Simulation summary

V-Fe compound VFe4 (P4_2/m); DFT (r2SCAN); density of electronic states at ε_F: 0.37 per eV per atom
Sn3WS6Se2 (Pm); rev-vdW-DF2; unit-cell parameter a: 6.565 angstrom; b: 3.628 angstrom; c-axis lattice parameter: 11.67 angstrom; crystallographic density D_x: 5.319 g/cm³; average distance from each atom to its closest neighbor: 2.523 angstrom; angle β between the conventional lattice vectors a and c: 90.79 deg
Mo-Pd compound MoPd8 (I4/mmm), ε_biax = +0.75% in the (001) plane; r2SCAN-L; calculated band-gap energy: 0.00 eV
YbRh2Ge2 (I4/mmm); DFT (r2SCAN); density of electronic states at ε_F: 0.49 per eV per atom
CrNaGe2O6 (C2/c); r2SCAN+U and HSE06; static dielectric constant ε_0: 8.3
Rh-Cu-Pb compound Rh2CuPb (Fm-3m); hybrid DFT (HSE06); density of states within about 0.2 eV of the Fermi energy: 0.303 states/eV per atom; mean magnitude of the group velocity on the Fermi surface: 6.755 10⁵ m/s
CsRbZnF5 (cesium rubidium zinc fluoride) (Pmmm); r2SCAN shifted to the HSE06 gap; long-wavelength limit of the optical refractive index n_∞: 1.58; high-frequency dielectric constant: 2.50; n at 589 nm: 1.71; long-wavelength refractive-index anisotropy: 0.249; optical anisotropy Δn (589 nm): 0.446; direct-transition absorption onset at α = 1 × 10⁴ cm⁻¹: 2.43 eV
Rb2NaNiF6 (rubidium sodium nickel fluoride) (I4/mmm); r2SCAN+U; mean Rb Bader volume: 22.8 Å³; mean Na Bader volume: 7.9 Å³; mean Ni Bader volume: 7.0 Å³; mean F Bader volume: 14.0 Å³
ordered Cs0.5Rb0.5ZnP (P-3m1); hybrid DFT (HSE06); calculated band-gap energy: 1.26 eV
AgAuCl4 (silver gold chloride) (C2/c), F atom occupying a Cl lattice site, at (0.12, 0.02, 0.41), Wyckoff 8f, μ_i from equilibrium with the crystal's decomposition phases; r2SCAN+rVV10 with HSE06 band edges; energy of defect formation with the Fermi level at the gap centre: 0.15 eV
Sr2NiCu3Si2 (strontium nickel copper silicide) (P3m1); DFT (r2SCAN); density of electronic states at ε_F: 0.39 per eV per atom
Na2TiO3 (C2/c); DFT (r2SCAN); average electron effective mass: 3.10 m_0
Ce3InS6 (cerium indium sulfide) (P2_12_12); r2SCAN shifted to the HSE06 gap; calculated excess of the optical onset over the energy gap: 0.01 eV; direct-transition absorption onset at α = 10 × 10⁴ cm⁻¹: 3.78 eV; absorption coefficient at 589 nm from direct transitions: 6.6 per μm; theoretical maximum power conversion efficiency of a 0.5 μm thick solar cell from direct absorption: 26.4 %
TiNb2Rh9 (P4/mmm); DFT (r2SCAN); d_NN(Nb–Rh): 2.71 angstrom; distance between nearest rhodium atoms: 2.71 angstrom; d_NN(Ti–Rh): 2.71 angstrom
Ga2AlSbTe6 (C2/m); r2SCAN+rVV10; formation energy per atom: -0.30 eV per atom
K2UPuO6 (potassium uranium plutonium oxide) (Fm-3m); r2SCAN+U; modulus of the Pu atomic spin moment with SO coupling: 3.36 μB; total spin magnetization with SOC: 3.83 μB per formula unit
Ru2YSiP (I4mm); DFT (r2SCAN); mean Y Bader volume: 14.5 Å³; mean Ru Bader volume: 17.9 Å³; mean Si Bader volume: 13.0 Å³; mean P Bader volume: 16.6 Å³
AlPS4 (P222), conduction electrons; HSE06+SOC; 600 K Seebeck coefficient when doped to 1e+18 carriers per cubic centimeter: -734 uV/K; 600 K Seebeck coefficient when doped to 1e+19 carriers per cubic centimeter: -535 uV/K; 600 K Seebeck coefficient when doped to 1e+20 carriers per cubic centimeter: -337 uV/K; 600 K Seebeck coefficient when doped to 1e+21 carriers per cubic centimeter: -142 uV/K
cubic RbF(100) deposited on tetragonal AgGaS2(110); r2SCAN+rVV10; work of separation (WoS): 0.191 J/m^2; shortest nearest-neighbor distance across the interface: 2.30 angstrom; interface dipole potential: -1.15 eV
Ni4FeS4 (nickel iron sulfide) (I-42m); DFT (r2SCAN); V/N: 14.9 Å3/atom
BeGeN2 (Pna2_1), T/K = 300; DFT (r2SCAN); percentage ratio of third-order to harmonic forces under classical thermal sampling: 12; Γ_4ph as a percentage of Γ_total for heat-carrying phonons: 1; wave-like tunneling share of κ_L in percent: 0.00
ordered AgCd0.5Zn1.5GaS4 (P1); DFT (r2SCAN) (remark: signs depend on the cell's orientation); Pockels coefficient r42: -0.31 pm/V; Pockels coefficient r13: 0.24 pm/V; Pockels coefficient r51: 0.23 pm/V; Pockels coefficient r22: 0.12 pm/V; Pockels coefficient r43: -0.06 pm/V; Pockels coefficient r41: -0.03 pm/V
hexagonal GaYO3 (P6_3cm); r2SCAN's bands fitted to HSE06's (with spin-orbit coupling); input bandgap (HSE06+SOC): 4.75 eV
ilmenite-type BiNaO3; hybrid DFT (HSE06); calculated direct band gap: 2.74 eV; bandgap calculated with spin–orbit coupling (SOC): 2.67 eV [expt.: band gap = 2.6 eV]
LaMg2Co (Cmcm); DFT (r2SCAN); resistivity × MFP, worst axis: 51.6 ×10⁻¹⁶ Ω m²
InVBr4 (indium vanadium bromide) (C2/m); r2SCAN+U+rVV10; indium electric field gradient (V_zz): -3.91 ×10²¹ V/m²; EFG asymmetry parameter η at the In site: 0.49; unsigned quadrupole coupling constant (QCC) of In: 72.9 MHz; highest ν_NQR(In): 11.9 MHz; vanadium electric field gradient (V_zz): 0.48 ×10²¹ V/m²; EFG asymmetry parameter η at the V site: 0.91
Pb2Rb2Te2S (C2/m); r2SCAN+rVV10 shifted to the HSE06 gap; long-wavelength limit of the optical refractive index n_∞: 2.68; high-frequency dielectric constant: 7.21; n at 589 nm: 3.55; long-wavelength refractive-index anisotropy: 0.309; optical anisotropy Δn (589 nm): 1.080; direct-transition absorption onset at α = 1 × 10⁴ cm⁻¹: 1.64 eV
Sr3TiVO7 (I4mm); r2SCAN+U; distance to the convex hull: 4 meV/atom; crystallographic density D_x: 5.13 g/cm³
cubic TiW(110) [bcc (110)] deposited on monoclinic Cu2GeS3(010); r2SCAN+rVV10; shortest nearest-neighbor distance across the interface: 2.37 angstrom; interface dipole potential: 0.00 eV
LiMg2InSe4 (lithium magnesium indium selenide) (Pmn2_1), Sn atom occupying an In lattice site; r2SCAN+rVV10 with HSE06 band edges; unpaired electron count at charge +1: 0.00; unpaired electron count at charge 0: 1; unpaired electron count at charge -1: 0.00
Ti-Mn-Co compound Ti2MnCo (P4/mmm); DFT (r2SCAN); V/N: 13.0 Å3/atom
FeP5O15 (P21/m); r2SCAN+U+rVV10; iron electric field gradient (V_zz): -1.70 ×10²¹ V/m²; EFG asymmetry parameter η at the Fe site: 0.17